First-principles data

[PBEsol] La3PtTe2 in I4/mmm: unit cell volume (Z = 2) = 370.5 Å³
[Tersoff (force field)] SiGe in Cm, #8: unit cell volume = 255.2 Å³, number of formula units Z = 6
[r²SCAN] YCuC in P4_2/mmc, #131: unit cell volume (Z = 2) = 94.78 Å³
[MACE-MPA-0 (machine-learned potential)] Dion–Jacobson layered perovskite CsLaNb2O7: unit cell volume = 178.8 Å³, number of formula units Z = 1
[r²SCAN] RuPt2Al4 in R-3m, #166: unit cell volume (hexagonal axes, Z = 3) = 316.5 Å³
[PBEsol] ordered Mo0.75W0.25O3 in Cm, #8: unit cell volume (32 atoms) = 447.1 Å³
[r2SCAN+rVV10] RbAg2PSe2S2 in C2, #5: unit cell volume = 385.9 Å³, number of formula units Z = 2
[r2SCAN+U] Ba2MnO3F in P4/nmm, #129: unit cell volume = 220.6 Å³, number of atoms in the cell = 14
[r2SCAN+D3(BJ)-ATM] Sc2Se3 in Pnma: unit cell volume = 425.1 Å³, number of atoms in the cell = 20
[PET-OMat-S (machine-learned potential)] B1 indium mononitride: unit cell volume = 104.8 Å³, number of formula units Z = 4
[PBEsol] Pd2Te3 in R-3c, #167: unit cell volume (hexagonal axes, Z = 6) = 710.2 Å³
[r2SCAN+rVV10] Ti2ON2 in P1, #1: unit cell volume (Z = 8) = 416.4 Å³